Calculated properties

Mg0.375Cd0.125Zn0.5O/ZnO heterojunction, pseudomorphic on ZnO(10−10) / HSE06 with spin–orbit coupling / electron barrier from the first layer into the second layer -0.172 eV / calculated E_g(first layer) 3.009 eV / calculated E_g(second layer) 2.471 eV
β-(AlxGa1−x)2O3 (x = 0.125)/β-Al0.25In0.5Ga1.25O3 heterojunction, pseudomorphic on β-Ga2O3(010) / a dielectric-dependent hybrid with spin–orbit coupling / electron barrier from the first layer into the second layer -0.536 eV / calculated E_g(first layer) 5.240 eV / calculated E_g(second layer) 4.582 eV
In0.1875Al0.8125As0.3125P0.6875/In0.1875Al0.0625Ga0.75P on GaAs(110) / HSE06 with spin–orbit coupling / electron barrier from the first layer into the second layer 0.196 eV / hole barrier from the first layer into the second layer -0.280 eV / calculated E_g(first layer) 2.06 eV / calculated E_g(second layer) 1.97 eV
CdS/Cd0.25Mg0.75S0.75Te0.25 heterojunction, pseudomorphic on InP(001) / HSE06 with spin–orbit coupling / electron barrier from the first layer into the second layer 0.872 eV / hole barrier from the first layer into the second layer -0.402 eV / calculated E_g(first layer) 2.092 eV / calculated E_g(second layer) 2.561 eV
AlSb/GaSb heterojunction, pseudomorphic on GaP0.1875Sb0.8125(001) / HSE06 with spin–orbit coupling / electron barrier from the first layer into the second layer -0.102 eV / hole barrier from the first layer into the second layer -0.456 eV / calculated E_g(first layer) 1.25 eV / calculated E_g(second layer) 0.690 eV; vs experiment: the interface of GaSb with AlSb: conduction band offset = 0.5 eV (AlSb's edge is the higher, superlattice), valence band offset = 0.4 eV (GaSb's edge is the higher, superlattice)
InxGa1−xN (x = 0.0625)/AlxGa1−xN (x = 0.75) heterojunction, pseudomorphic on GaN(0001) / HSE06 with spin–orbit coupling / electron barrier from the first layer into the second layer 1.08 eV / calculated E_g(first layer) 2.96 eV / calculated E_g(second layer) 4.54 eV
GaAs/AlAs1−xPx (x = 0.1875) heterojunction, pseudomorphic on GaAs(110) / HSE06 with spin–orbit coupling / electron barrier from the first layer into the second layer 0.024 eV / hole barrier from the first layer into the second layer 0.658 eV / calculated E_g(first layer) 1.304 eV / calculated E_g(second layer) 1.986 eV
InAs1−xPx (x = 0.875)/AlP1−xSbx (x = 0.6875) heterojunction, pseudomorphic on In0.5625Al0.4375As(110) / HSE06 with spin–orbit coupling / electron barrier from the first layer into the second layer 0.546 eV / hole barrier from the first layer into the second layer -0.477 eV / calculated E_g(first layer) 1.233 eV / calculated E_g(second layer) 1.302 eV
AlxGa1−xN (x = 0.375)/GaN heterojunction, pseudomorphic on GaN(0001) / HSE06 with spin–orbit coupling / electron barrier from the first layer into the second layer -0.422 eV / calculated E_g(first layer) 3.88 eV / calculated E_g(second layer) 3.22 eV
Si1−xGex (x = 0.875)/GaP1−xSbx (x = 0.6875) heterojunction, pseudomorphic on In0.232Ga0.768As(110) / HSE06 with spin–orbit coupling (remark: this method failed a lab check: barrier for electrons) / electron barrier from the first layer into the second layer 0.336 eV
Al0.375Ga0.625As0.375P0.625/GaP heterojunction, pseudomorphic on GaP(110) / HSE06 with spin–orbit coupling / electron barrier from the first layer into the second layer 0.286 eV / hole barrier from the first layer into the second layer 0.116 eV / calculated E_g(first layer) 1.817 eV / calculated E_g(second layer) 2.218 eV
LaxY1−xScO3 (x = 0.5)/LaScO3 heterojunction, pseudomorphic on SrSnO3(001) / a dielectric-dependent hybrid with spin–orbit coupling (remark: this method failed a lab check: barrier for electrons) / electron barrier from the first layer into the second layer -0.053 eV
AlAs1−xPx (x = 0.3125)/InxGa1−xAs (x = 0.3125) heterojunction, pseudomorphic on GaAs(001) / HSE06 with spin–orbit coupling / electron barrier from the first layer into the second layer -0.259 eV / hole barrier from the first layer into the second layer -0.792 eV / calculated E_g(first layer) 1.930 eV / calculated E_g(second layer) 0.878 eV
Si1−xGex (x = 0.03125)/Si1−xGex (x = 0.1875) heterojunction, pseudomorphic on Si(001) / HSE06 with spin–orbit coupling / electron barrier from the first layer into the second layer 0.047 eV / hole barrier from the first layer into the second layer -0.164 eV / calculated E_g(first layer) 1.097 eV / calculated E_g(second layer) 0.980 eV
GaN/Al0.1875Ga0.8125N on GaN(0001) / HSE06 with spin–orbit coupling / electron barrier from the first layer into the second layer 0.202 eV / calculated E_g(first layer) 3.223 eV / calculated E_g(second layer) 3.572 eV
GaAs1−xSbx (x = 0.6875)/InxGa1−xAs (x = 0.4375) heterojunction, pseudomorphic on InP(001) / HSE06 with spin–orbit coupling / electron barrier from the first layer into the second layer -0.564 eV / hole barrier from the first layer into the second layer 0.540 eV / calculated E_g(first layer) 0.652 eV / calculated E_g(second layer) 0.627 eV
InxGa1−xAs (x = 0.125)/AlxGa1−xAs (x = 0.125) heterojunction, pseudomorphic on GaAs(001) / HSE06 with spin–orbit coupling / electron barrier from the first layer into the second layer 0.217 eV / hole barrier from the first layer into the second layer 0.133 eV / calculated E_g(first layer) 1.09 eV / calculated E_g(second layer) 1.44 eV
BaZr0.75Hf0.25O3/BaSnO3 on BaZr0.75Hf0.25O3(001) / a dielectric-dependent hybrid with spin–orbit coupling (remark: this method failed a lab check: barrier for electrons) / electron barrier from the first layer into the second layer -2.674 eV
KxNa1−xTaO3 (x = 0.5)/BaTiO3 heterojunction, pseudomorphic on Ba0.5Pb0.5TiO3(001) / a dielectric-dependent hybrid with spin–orbit coupling (remark: this method failed a lab check: barrier for electrons) / electron barrier from the first layer into the second layer -0.267 eV
In0.25Ga0.75As0.6875P0.3125/GaAs heterojunction, pseudomorphic on GaAs(001) / HSE06 with spin–orbit coupling / electron barrier from the first layer into the second layer 0.065 eV / hole barrier from the first layer into the second layer -0.069 eV / calculated E_g(first layer) 1.308 eV / calculated E_g(second layer) 1.304 eV
InxGa1−xP (x = 0.5625)/AlxGa1−xAs (x = 0.4375) heterojunction, pseudomorphic on GaAs(110) / HSE06 with spin–orbit coupling / electron barrier from the first layer into the second layer 0.261 eV / hole barrier from the first layer into the second layer -0.191 eV / calculated E_g(first layer) 1.851 eV / calculated E_g(second layer) 1.921 eV
SrSnxTi1−xO3 (x = 0.25)/PbTiO3 heterojunction, pseudomorphic on PbTiO3(001) / a dielectric-dependent hybrid with spin–orbit coupling (remark: this method failed a lab check: barrier for electrons) / electron barrier from the first layer into the second layer -0.213 eV
Al0.625Ga0.375As0.125Sb0.875/In0.5Al0.5As0.75Sb0.25 heterojunction, pseudomorphic on InAs(001) / HSE06 with spin–orbit coupling / electron barrier from the first layer into the second layer -0.678 eV / hole barrier from the first layer into the second layer 0.267 eV / calculated E_g(first layer) 1.345 eV / calculated E_g(second layer) 0.935 eV
InxAl1−xSb (x = 0.8125)/AlxGa1−xSb (x = 0.625) heterojunction, pseudomorphic on In0.375Al0.625Sb(001) / HSE06 with spin–orbit coupling / electron barrier from the first layer into the second layer 0.384 eV / hole barrier from the first layer into the second layer 0.190 eV / calculated E_g(first layer) 0.473 eV / calculated E_g(second layer) 1.05 eV
Zn0.0625Cd0.9375S0.0625Te0.9375/CdSe1−xTex (x = 0.8125) heterojunction, pseudomorphic on CdTe(001) / HSE06 with spin–orbit coupling / electron barrier from the first layer into the second layer -0.113 eV / hole barrier from the first layer into the second layer 0.049 eV / calculated E_g(first layer) 1.193 eV / calculated E_g(second layer) 1.128 eV
Al0.8125Ga0.1875As0.5P0.5/Al0.375Ga0.625As0.25P0.75 heterojunction, pseudomorphic on AlAs0.9375P0.0625(110) / HSE06 with spin–orbit coupling / electron barrier from the first layer into the second layer 0.150 eV / hole barrier from the first layer into the second layer -0.198 eV / calculated E_g(first layer) 1.99 eV / calculated E_g(second layer) 1.95 eV
Si1−xGex (x = 0.84375)/Si1−xGex (x = 0.96875) heterojunction, pseudomorphic on Si0.125Ge0.875(001) / HSE06 with spin–orbit coupling / electron barrier from the first layer into the second layer -0.032 eV / hole barrier from the first layer into the second layer -0.117 eV / calculated E_g(first layer) 0.892 eV / calculated E_g(second layer) 0.743 eV
CaSnO3/KTaO3 heterojunction, pseudomorphic on PrScO3(001) / a dielectric-dependent hybrid with spin–orbit coupling (remark: this method failed a lab check: barrier for electrons) / electron barrier from the first layer into the second layer -0.284 eV
GaN/In0.125Al0.375Ga0.5N heterojunction, pseudomorphic on GaN(10−10) / HSE06 with spin–orbit coupling / electron barrier from the first layer into the second layer 0.0393 eV / calculated E_g(first layer) 3.22 eV / calculated E_g(second layer) 3.27 eV
Ge/Si0.71875Ge0.28125 on Si0.15625Ge0.84375(001) / HSE06 with spin–orbit coupling / electron barrier from the first layer into the second layer -0.521 eV / hole barrier from the first layer into the second layer 0.470 eV / calculated E_g(first layer) 0.710 eV / calculated E_g(second layer) 0.659 eV
In0.25Al0.625Ga0.125Sb/AlSb heterojunction, pseudomorphic on In0.125Ga0.875Sb(110) / HSE06 with spin–orbit coupling / electron barrier from the first layer into the second layer 0.097 eV / hole barrier from the first layer into the second layer 0.275 eV / calculated E_g(first layer) 1.166 eV / calculated E_g(second layer) 1.538 eV
InxGa1−xP (x = 0.125)/AlxGa1−xP (x = 0.6875) heterojunction, pseudomorphic on GaP(001) / HSE06 with spin–orbit coupling / electron barrier from the first layer into the second layer -0.369 eV / hole barrier from the first layer into the second layer 0.465 eV / calculated E_g(first layer) 2.106 eV / calculated E_g(second layer) 2.203 eV